DFT results

Q: What does r2SCAN+U give for GeMn2O6 (P4_2/mnm)?
A: The unit cell volume is 167.2 Å³ and the number of atoms in the cell is 18.

Task: estimate the r2SCAN+D3(BJ) result for CB4Cl6O (R3m).
Answer: unit cell volume (hexagonal axes) 767.4 Å³ and number of atoms in the cell 36

Q: What does PBEsol give for Sn3CO8 (C2)?
A: The unit cell volume is 297.1 Å³ and the number of formula units Z is 2.

Q: What does vdW-DF-C09 give for CsSe2Y (R-3m)?
A: The unit cell volume (hexagonal axes) is 374.1 Å³ and the number of formula units Z is 3.

Q: What does PBE give for Mn2PtPd3Ni6 (Pmm2)?
A: The unit cell volume is 155.3 Å³ and the number of formula units Z is 1.

Task: estimate the HSE06 result for AgHfNb (P4/nmm).
Answer: unit cell volume 113.9 Å³ and number of formula units Z 2

Q: What does r2SCAN+rVV10 give for Te3Th (P2_1/m)?
A: The unit cell volume (Z = 2) is 285.7 Å³.

Task: estimate the r2SCAN result for Au3N4Ti6 (P3m1).
Answer: unit cell volume (Z = 1) 161.8 Å³ and volume per atom 12.45 Å³

Q: What does MACE-MPA-0 (machine-learned potential) give for ZnGeN2 (R-3m)?
A: The unit cell volume (hexagonal axes) is 121.1 Å³ and the number of atoms in the cell is 12.

Task: estimate the r2SCAN result for AuGe2In3Sr3 (P-62m).
Answer: unit cell volume 234.7 Å³, number of atoms in the cell 9 and volume per atom 26.08 Å³

Task: estimate the PBEsol result for Y2Se3 (R-3c).
Answer: unit cell volume (hexagonal axes) 839.4 Å³ and number of atoms in the cell 30

Task: estimate the AM05 result for AlB3N3P (R3m).
Answer: unit cell volume (hexagonal axes) 202.7 Å³ and number of formula units Z 3

Task: estimate the r2SCAN result for cubic perovskite CdCsF3 (Pm-3m).
Answer: unit cell volume 90.39 Å³ and number of atoms in the cell 5

Task: estimate the r2SCAN result for Zr4ZnSn (I422).
Answer: unit cell volume (Z = 2) 259.2 Å³

Q: What does LDA give for HgPb3S4 (P-43m)?
A: The unit cell volume (Z = 1) is 255.8 Å³.

Task: estimate the r2SCAN+rVV10 result for As2CuIn3Te2 (P-4m2).
Answer: unit cell volume 231.8 Å³ and number of atoms in the cell 8

Task: estimate the r2SCAN+rVV10 result for L10 PtZn (P4/mmm).
Answer: unit cell volume 28.02 Å³ and number of atoms in the cell 2

Task: estimate the r2SCAN result for Nb2Pd (Fmmm).
Answer: unit cell volume 201.2 Å³, number of formula units Z 4 and volume per atom 16.77 Å³

Q: What does vdW-DF2 give for GeTiZr (P-62m)?
A: The unit cell volume (9 atoms) is 179.4 Å³.

Task: estimate the r2SCAN+rVV10 result for BKMgO3 (C2/m).
Answer: unit cell volume (24 atoms) 344.6 Å³ and volume per atom 14.36 Å³

Task: estimate the HSE06 result for GaLiO6Si2 (C2/c).
Answer: unit cell volume 408.8 Å³, number of atoms in the cell 40 and volume per atom 10.22 Å³

Task: estimate the PET-OMat-S (machine-learned potential) result for Au2BiInSb2 (R3m).
Answer: unit cell volume (hexagonal axes, 18 atoms) 490.5 Å³ and volume per atom 27.25 Å³

Task: estimate the SevenNet-0 (machine-learned potential) result for Cu2CoSiSe4 (Fmm2).
Answer: unit cell volume 676.6 Å³ and number of atoms in the cell 32

Task: estimate the PBEsol result for Ag2CuAl2 (Imm2).
Answer: unit cell volume 151.2 Å³ and number of atoms in the cell 10